We ran DFT-PBEsol on GaSbSTe₂ (space group R3m) and found that its cell volume V (hexagonal axes) is 375.0 Å³, its number of atoms in the cell is 15 and its volume per atom is 25.00 Å³. When CrSn₄C₅ (space group P3m1) is calculated with DFT-PBEsol, the unit-cell volume (10 atoms) is 148.9 Å³ and the volume per atom is 14.89 Å³. When Fe₄Te₃S (space group P4mm) is calculated with r2SCAN+rVV10, the unit cell volume (8 atoms) is 186.6 Å³. We ran DFT-PBEsol on ScC (space group Pmmn) and found that its unit-cell volume is 97.52 Å³, its number of formula units Z is 4 and its volume per atom is 12.19 Å³.